Simulation summary

NaBi3Se5 (C2/m, #12) was studied in r2SCAN+rVV10, where its magnetic moment per atom equals 0.00 μB/atom. Al4Sb3As (P-43m) was studied in r2SCAN, where its hole effective mass in the Fröhlich model equals 0.45 mₑ and its electron Fröhlich mass equals 0.19 mₑ.